DFT results

crystal; space group; functional; result
rhombohedral Co4PtCu3O8; No. 166; PET-OMAD-S (machine-learned potential); unit cell volume (hexagonal axes, 48 atoms) 467.2 Å³
rhombohedral Mo3TaN4; No. 166; r²SCAN; "cell volume V (hexagonal axes) 247.6 Å³; number of atoms in the cell 24"
dolerophanite (Cu2O5S); -; r²SCAN+rVV10; "cell volume 373.8 Å³; number of formula units Z 4"
trigonal CsGeBiBr6; No. 149; PET-OMAD-S (machine-learned potential); volume of the unit cell (Z = 1) 366.0 Å³
TiCl4; P2/c; PET-MAD-S 1.6+D3(BJ) (machine-learned potential); "cell volume 247.7 Å³; number of formula units Z 2"
monoclinic POF; No. 4; rVV10; conventional cell volume (Z = 2) 93.45 Å³
Mg2Pd3Sb; P-3m1; PBEsol+SOC; "volume of the unit cell (Z = 1) 98.02 Å³; volume per atom 16.34 Å³"
ZrSnS4; C2/m; rev-vdW-DF2; "volume of the unit cell 275.2 Å³; number of formula units Z 2"